First-principles data

Nb₂CrMn (space group Fm3̄m), ε_[001] = +1%, uniaxial by r2SCAN → V/N 14.5 Å^3/atom
Be₄SiP₄ (space group P4̄3m), (1 1 0) facet by r2SCAN → surface ionisation energy 5.24 eV
Fe₉ZnGe₂ (space group I4/mmm) by r2SCAN → absorption cross section per particle volume (C_abs/V) for a small sphere immersed in water, 400 to 700 nm 16 μm²/μm³, absorption cross section per particle volume (C_abs/V) for a small sphere immersed in water, 700 to 1350 nm 5.8 μm²/μm³
SnRe₂O₆ (space group P3̄1m) by r2SCAN → volumetric mass density 9.91 g/cm3, energy relative to competing phases 78 meV atom⁻¹, atomisation energy per atom 5.57 eV per atom
Ba₆Lu₂W₃O₁₈ (space group R3̄m) by r2SCAN → mean Bader basin volume V_Bader of Ba 22.2 Å^3, mean Bader basin volume V_Bader of Lu 11.4 Å^3, mean Bader basin volume V_Bader of W 8.6 Å^3, mean Bader basin volume V_Bader of O 13.4 Å^3
Tm2Pt (space group Pnma) by r2SCAN → average imaginary part of the interband relative permittivity (800–2500 nm) 29
Eu₂Pt₂O₇ pyrochlore by r2SCAN → unscreened plasma frequency 0.70 eV, square root of the mean-square Fermi velocity 0.76 ×10⁵ m/s, resistivity–mean free path product (ρλ) 101 ×10⁻¹⁶ Ω m², current spin polarization 98 %
MgPdZn₂Ga (space group Cmcm) by r2SCAN → absorption cross section per particle volume (C_abs/V) for a small sphere immersed in water, 400 to 700 nm 14 μm²/μm³, absorption cross section per particle volume (C_abs/V) for a small sphere immersed in water, 700 to 1350 nm 4.2 μm²/μm³
CuGeAsS (space group R3m), start: HSE06 by G₀W₀@HSE06 → minimum direct G0W0 band gap (HSE06 starting point) 0.07 eV, smallest vertical gap relative to the band gap Eg, both from HSE06-based G₀W₀ 0.00 eV
LaMg4Zn (space group P-62m) by r2SCAN → La-5d N(EF) per eV per La atom 1.05, La-4f N(EF) per eV per La atom 0.081, Zn-3d N(EF) per eV per Zn atom 0.004
Al7As4Sb3 (space group R3) by HSE06 → computed smallest direct gap 2.403 eV, harmonic mean of the directional hole effective masses 0.239 m_0
ordered Mg₀.₅Zn₀.₅O (space group C2/c) by PBEsol+D3(BJ) (remark: doubtful: it includes the strain energy of another functional's geometry) → E_f -2.01 eV per atom